* Te2SeSO8 (space group Cm): HSE06 hybrid DFT cell volume V (24 atoms) 374.5 Å³
* EuTc2O8 (space group P-3m1): r2SCAN+rVV10 cell volume (11 atoms) 172.0 Å³
* NaLiCu2TiSe4 (space group P-42m): r2SCAN meta-GGA cell volume (9 atoms) 212.6 Å³, volume per atom 23.62 Å³
* AgLa2CuSe4 (space group P21): r2SCAN meta-GGA unit cell volume 395.8 Å³, number of atoms in the cell 16
* Au2GeSb (space group R-3m): SevenNet-0 (machine-learned potential) (remark: doubtful: it relaxed to a cell whose proportions differ from the given one's by over 8%) unit cell volume (hexagonal axes, Z = 3) 260.3 Å³
* Sr2MnVO6 (space group Fm-3m): r2SCAN meta-GGA volume of the unit cell (Z = 4) 442.0 Å³, volume per atom 11.05 Å³
* Li2IrGa (space group F-43m): SevenNet-0 (machine-learned potential) unit cell volume (16 atoms) 215.3 Å³, volume per atom 13.46 Å³
* LaCN2F (space group Cmcm): r2SCAN meta-GGA unit cell volume (Z = 4) 265.5 Å³
* K2ThI5Br (space group Cm): HSE06+D3(BJ) volume of the conventional unit cell 788.5 Å³, number of atoms in the cell 18
* ferroelectric LiTaO3 (space group R3c): B3LYP volume of the unit cell (hexagonal axes) 322.5 Å³, number of atoms in the cell 30
* PdOsSbTe3 (space group P21): r2SCAN meta-GGA unit cell volume 290.6 Å³, number of formula units Z 2
* Ti4FeNi3 (space group P4/mmm): EAM (force field) cell volume 113.0 Å³, number of formula units Z 1, volume per atom 14.13 Å³
* NbFeB2 (space group Pnma): DFT (PBEsol) volume of the conventional unit cell 151.7 Å³, number of formula units Z 4
* ordered ZnSe0.8S0.2 (space group I-4): HSE06 hybrid DFT conventional cell volume (20 atoms) 449.6 Å³, volume per atom 22.48 Å³
* Ta5Ge3 (space group I4/mcm): PET-MAD (a learned potential that was trained on r2SCAN), at its own relaxed structure and not DFT's volume of the conventional unit cell 528.3 Å³, number of atoms in the cell 32
* AgMgF3 (space group Imma): r2SCAN meta-GGA unit cell volume (20 atoms) 238.0 Å³
* Ta4Mo3 (space group R3m): PET-OMAD-S (machine-learned potential) volume of the conventional unit cell (hexagonal axes) 346.8 Å³, number of atoms in the cell 21
* YSeI (space group Pmmn): SCAN+rVV10 unit-cell volume 212.3 Å³, number of formula units Z 2
* In7GaSe5S3 (space group P3m1): HSE06+D3 conventional cell volume 452.7 Å³, number of atoms in the cell 16
* Zr3CN (space group R-3): DFT (PBEsol) cell volume (hexagonal axes, 30 atoms) 437.2 Å³
* MgHgSeTe (space group P3m1): DFT (PBEsol) cell volume V (4 atoms) 123.6 Å³, volume per atom 30.91 Å³
* Ni2CuAl3 (space group P3m1): mBEEF conventional cell volume (6 atoms) 76.39 Å³
* ZrSnO4 (space group P212121): r2SCAN meta-GGA cell volume (24 atoms) 267.4 Å³
* B2 MgLu: DFT (PBE) unit cell volume (Z = 1) 51.66 Å³
* ordered SnSe0.25Te0.75 (space group P4/mmm): r2SCAN meta-GGA unit cell volume 247.7 Å³, number of atoms in the cell 8, volume per atom 30.96 Å³
* Al5C3N (space group P63mc): vdW-DF3-opt2 cell volume (18 atoms) 206.8 Å³, volume per atom 11.49 Å³
* PbSi7 (space group R3m): PET-OMAD-S (machine-learned potential) cell volume (hexagonal axes, 24 atoms) 528.6 Å³
* Ba2ZrSnO6 (space group P4/mmm): SevenNet-l3i5+D3(BJ) (machine-learned potential) cell volume V (10 atoms) 147.9 Å³
* InBr (space group Cmcm): PBE+D3 cell volume 252.4 Å³, number of atoms in the cell 8
* ScYAl2O6 (space group R3): DFT (PBEsol) volume of the unit cell (hexagonal axes, 30 atoms) 298.6 Å³
* Pb5S3SeTe (space group R3m): DFT (PBEsol) unit cell volume (hexagonal axes) 829.2 Å³, number of atoms in the cell 30
* ordered Pd4Te0.5S0.5 (space group P-4): r2SCAN meta-GGA cell volume V (10 atoms) 160.3 Å³